Computed values

HSE06+D3 predicts that a two-dimensional crystal of 3R-Lu2CCl2 (1 layer) has a surface electron affinity χ of 4.43 eV.